| Crystal | Space group | System | Method | Result | expt. |
|---|---|---|---|---|---|
| Ir3Zn7 | C2/m, no. 12 | - | r2SCAN | unscreened Drude plasma frequency ħω_p 4.90 eV; unscreened plasma energy (minimum over polarisation directions) 3.95 eV; lowest-energy plasmon 15.96 eV; localised surface plasmon Q factor (−ε1/ε2) for 633 nm light 0.28; solar absorptance αs (opaque) 41 %; visible light transmittance of a 10 nm film 32 % | - |
| Sc3Al5 | Pnma | - | r2SCAN | D(EF) 0.49 per eV per atom | - |
| Cu5Au | Cmmm, no. 65 | - | r2SCAN | work of adhesion to the (001) face of MgO calculated with the r²SCAN meta-GGA 0.40 J/m²; MgO(001) interface energy σ_int from r2SCAN DFT 2.08 J/m²; r2SCAN adhesion-to-cohesion ratio on the (001) surface of MgO 0.14 | - |
| MoIr/diamond(100) | - | - | r2SCAN | interfacial energy per unit area (γ_int) 4.14 J/m² | - |
| γ-MnS | P63mc | spins up-down-up-down | PBEsol | largest atomic spin magnetic moment 4.135 μB; energy relative to the solution from a ferromagnetic initial guess -219.6 meV per Mn atom | MnS (wurtzite, P63mc): ordered moment 5 μB (for Mn) |
| ordered Mg0.5Cd0.5GeP2 | I-4, no. 82 | - | r2SCAN | max. longitudinal piezo coefficient e 0.12 C/m2; max. longitudinal piezo coefficient d 1.3 pC/N; largest shear piezoelectric strain coefficient 2.5 pC/N; unsigned hydrostatic piezo coefficient dh 0.0 pC/N; maximum g33 over all directions 12.4 mV m/N; (k_t²)_max 0.1 % | - |
| Cs2VI2Cl4 | Immm, no. 71 | - | r2SCAN+U+rVV10 | μ_V 1.03 μB; μ_I -0.03 μB | - |
| AcOBr | P4/nmm | electrons | r2SCAN + spin-orbit coupling | maximum power factor divided by relaxation time at 300 K 3.2 ×10¹⁰ W/(m K² s); maximum power factor divided by relaxation time at 600 K 8.8 ×10¹⁰ W/(m K² s); maximum power factor divided by relaxation time at 900 K 16 ×10¹⁰ W/(m K² s) | - |